Formula	Symmetry	Functional	Remark	Result
Li6Pd5As	P2/m	DFT-r2SCAN	-	net magnetic moment 0.00 μB/formula unit
Cu$_2$CoSnS$_4$	I$\bar{4}$2m	AM05	not the ground state	net magnetic moment 2.88 μB/formula unit
elpasolite Rb$_2$NaCrF$_6$	-	DFT-HSE06	-	magnetic moment per formula unit 3.0 μB
TlOH	R3m	rev-vdW-DF2	-	magnetic moment 0.00 μB per formula unit
Sr2CaAlO	P4/mmm	r2SCAN+rVV10	-	total spin moment per formula unit 0.00 μB
AgVWO$_6$	Cm	DFT-r2SCAN	-	net magnetic moment 0.00 μB/formula unit
Sc$_4$Ga$_2$O	I4/mmm	r2SCAN+rVV10	-	magnetic moment 0.00 μB per formula unit
Pd$_2$AuH$_2$	I4/mmm	DFT-r2SCAN	-	net moment per formula unit 0.00 μB
Co$_2$Pt$_4$Ni$_3$	C2/m	DFT-r2SCAN	-	net moment 7.89 μB/formula unit
BaPdS	Immm	DFT-r2SCAN	-	magnetic moment 0.00 μB per formula unit
Pd12Au3Ge	P4/mmm	DFT-r2SCAN	-	magnetic moment per formula unit 0.44 μB
Na$_2$CdSiO$_4$	I$\bar{4}$2m	DFT-r2SCAN	-	net moment per formula unit 0.00 μB
MgFe2Pd9	I4/mmm	WC	another spin order may be lower	total spin moment per formula unit 8.35 μB
YRh$_4$Cd	F$\bar{4}$3m	DFT-r2SCAN	-	net magnetic moment 0.00 μB/formula unit
Tl2SeBr2Cl4	I4/m	HSEsol	-	net moment 0.00 μB/formula unit
zinc-blende SnSi	-	DFT-r2SCAN	-	net moment m per formula unit 0.00 μ_B
Sc6MgB8N3	P-3m1	DFT-r2SCAN	-	total magnetic moment 0.00 μB/formula unit
Sr3Mn2O7	I4/mmm	r2SCAN+U	-	total magnetic moment 0.00 μB per formula unit
Mn$_3$CuZn$_4$	Cmmm	DFT-PBEsol	another spin order may be lower	magnetic moment 8.40 μB/formula unit
TlBiS$_2$	R$\bar{3}$m	DFT-HSE06	-	total magnetic moment 0.00 μB per formula unit
ZrTiMn2Co2	P-4m2	DFT-r2SCAN	doubtful; another spin order may be lower	magnetic moment 5.01 μB per formula unit
Mn$_3$Pd$_2$	P4/mmm	DFT-PBEsol	not the ground state; doubtful	magnetic moment 9.28 μB per formula unit
Fe4Sb2O(CO2)2F20	P1	r2SCAN+U+rVV10	-	total magnetic moment per formula unit 0.00 μB
W2Ru7Co	P3m1	DFT (LDA)	-	net magnetic moment 0.20 μB per formula unit
UZr$_2$C$_3$	P$\bar{3}$m1	DFT-r2SCAN	-	magnetic moment per formula unit 0.00 μB
KAsO$_3$	P$\bar{1}$	DFT-r2SCAN	-	total magnetic moment 0.00 μB per formula unit
LiV$_2$O$_4$	C2/m	DFT-r2SCAN	-	magnetic moment 0.00 μB/formula unit
SrMg$_2$P$_2$	P$\bar{3}$m1	DFT-r2SCAN	-	total spin moment 0.00 μB/formula unit
InTe	R-3m	r2SCAN+rVV10	-	magnetic moment 0.00 μB/formula unit
Ni$_3$Mg	I4/mmm	PBEsol+SOC	-	net moment m per formula unit 1.04 μ_B
Na$_2$TlLuO$_4$	P2/m	DFT-r2SCAN	-	total spin moment 0.00 μB/formula unit
BaMoFeP$_2$	I$\bar{4}$m2	DFT-PBEsol	-	net moment per formula unit 2.10 μB